First-principles data

| crystal | symmetry | system | method | remark | result |
|---|---|---|---|---|---|
| tetragonal ScCo2Ge2 | No. 139 | - | DFT-r2SCAN | - | volume-normalized absorption cross section of a small nanosphere in water (400–700 nm) 14 μm²/μm³; volume-normalized absorption cross section of a small nanosphere in water (700–1350 nm) 6.9 μm²/μm³ |
| orthorhombic Na5OsO4N | No. 63 | - | DFT-r2SCAN | - | electron effective mass along [100] 1.7 m_e; electron m* (∥ b) 3.0 m_e; electron effective mass along c 3.1 m_e |
| MgIn2SnO6 | R3 | -0.5% uniaxial strain along [1-100] | DFT-r2SCAN | - | ε(0) 11.1 |
| tetragonal KAgSe | No. 129 | - | HSE06 with spin–orbit coupling | - | thermoelectric power of the undoped crystal at 900 K with density-of-states scattering -750 μV/K |
| triclinic Ag2GaBSSe3 | No. 1 | -1% biaxial strain in the (001) plane | DFT-r2SCAN | - | total energy per atom referenced to zero strain 0.894 meV/atom; average in-plane stress (tensile positive) -0.696 GPa |
| triclinic C3H11N6O3PS2 | No. 2 | - | r2SCAN+rVV10 | - | K/G 2.16; longitudinal sound velocity v_L 4.10 km s⁻¹; shear sound velocity 2.19 km s⁻¹; mean sound speed 2.45 km s⁻¹; θ_D 337 K; minimum lattice thermal conductivity κ_min 1.0 W/m·K |
| tetragonal Zr3GeO8 | No. 121 | Nb dopant on a Zr site, site 2a at 0 0 0 | r2SCAN with HSE06 band edges | - | unpaired electron number in the q = +1 state 0.00; unpaired electron number in the q = 0 state 1; unpaired electron number in the q = -1 state 2 |
| SiO2(101) (P41212)/rhombohedral MgTiO3(01-12), coincidence cell 3 | - | - | r2SCAN+rVV10 with HSE06 band edges | - | valence band offset ΔE_v (positive if lower in MgTiO3) -0.367 eV; conduction band offset ΔE_c (positive if lower in MgTiO3) 1.92 eV |
| In16Sn12Bi | Cm | - | DFT-r2SCAN | - | heat of formation 0.08 eV/atom |
| SrRhO6I | P312 | - | HSE06+BSE | - | first bright exciton energy E_X 2.408 eV |
| orthorhombic PdPtB | No. 43 | - | r2SCAN+rVV10 | doubtful: it includes the strain energy of another functional's geometry | heat of formation -0.30 eV/atom |
| ZnMnTi2O6 | R3 | - | r2SCAN+U | - | Weiss temperature θ_W -12 K |
| cubic MgO(100)/tetragonal CdZnTe2(100) [zincblende (110)], coincidence cell 2 | - | - | r2SCAN+rVV10 | - | ideal work of separation (W_sep) 0.252 J m-2; shortest film–substrate distance 3.34 Å; dipole potential step across the interface -0.141 eV |
| orthorhombic AlBN2 | No. 31 | - | DFT-PBEsol | - | calculated direct band gap 4.447 eV |
| orthorhombic Sc5Sb | No. 65 | - | DFT-r2SCAN | - | reflectance (λ = 450 nm) 40 %; reflectance (λ = 550 nm) 43 %; reflectance (λ = 633 nm) 47 %; reflectance (λ = 650 nm) 48 % |
| Zn2InN | R-3m | - | SevenNet-l3i5 (machine-learned potential) | - | Hill shear modulus 11.89 GPa; VRH Young's modulus 33.47 GPa; single-crystal elastic constant C11 98.19 GPa; single-crystal elastic constant C12 50.39 GPa; single-crystal elastic constant C13 41.61 GPa; single-crystal elastic constant C33 84.22 GPa |
| monoclinic CuInSeS | No. 9 | Mg dopant on an In site, in the growth that favours it most | r2SCAN with HSE06 band edges | - | formation energy E_f of the defect with charge 0 for a Fermi level at the top of the valence band 0.91 eV; formation energy E_f of the defect with charge -1 for a Fermi level at the top of the valence band 0.96 eV |
| tetragonal ScZrRuCu | No. 99 | - | r2SCAN+rVV10 | doubtful | ⟨v_F⟩ 4.087 10⁵ m/s |
| ZnS0.1875Se0.25Te0.5625/Zn0.0625Cd0.9375S0.625Se0.375, (001) orientation, at the in-plane lattice constant of InP | - | - | HSE06 with spin–orbit coupling | - | conduction band offset ΔE_c (positive if lower in ZnS0.1875Se0.25Te0.5625) -0.972 eV; valence band offset ΔE_v (positive if lower in Zn0.0625Cd0.9375S0.625Se0.375) 0.838 eV; calculated E_g(ZnS0.1875Se0.25Te0.5625) 1.916 eV; calculated E_g(Zn0.0625Cd0.9375S0.625Se0.375) 1.782 eV |
| hexagonal K3Nb8O21 | No. 193 | - | DFT-r2SCAN | - | potassium 3p occupation number per atom 6.0; centre of gravity of the occupied K 3p states with respect to the Fermi energy -14.30 eV; niobium 4d occupation number per atom 2.5; centre of gravity of the occupied Nb 4d states with respect to the Fermi energy -6.62 eV; oxygen 2p occupation number per atom 4.9; centre of gravity of the occupied O 2p states with respect to the Fermi energy -5.35 eV |
| rhombohedral KDyS2 | No. 166 | at 300 K | r2SCAN+rVV10 | - | ω at 50% κ_ph accumulation (100 nm grains) 76 cm-1; ω at 90% κ_ph accumulation (100 nm grains) 139 cm-1 |
| tetragonal CoAl3 | No. 136 | - | DFT-r2SCAN | - | average interband ε₂ between 800 and 2500 nm 31 |
| Sr3Cu2Cd2As4 | P-3m1 | - | r2SCAN shifted to the HSE06 gap | - | n(0) 3.29; optical dielectric constant 10.9; optical constant n at 589 nm 3.87; Δn(λ → ∞) 0.301; refractive-index anisotropy at 589 nm 0.051; energy at which direct absorption first reaches 1 per micrometre 0.88 eV |
| MoxCr1−xP4 (x = 0.25) | No. 15 | random mixed crystal | DFT-r2SCAN | - | ⟨d_NN(Mo–P)⟩ 2.42 Å; ⟨d_NN(Cr–P)⟩ 2.36 Å |